{"formula": "CsNa₂O₂Rb", "sg": "P4mm", "xc": "r²SCAN", "calculated density [g/cm³]": 4.26, "ΔE vs. competing phases [meV atom⁻¹]": 18, "cohesive energy [eV atom⁻¹]": 2.75}
{"formula": "CoKO₂", "sg": "Pna2₁", "xc": "r²SCAN+U", "calculated density [g/cm³]": 3.53, "ΔE vs. competing phases [meV atom⁻¹]": 29, "lab value": "CoKO2 (tetragonal, P4/nmm): density = 3.65 g/cm³ (powder, directly measured, not X-ray density)"}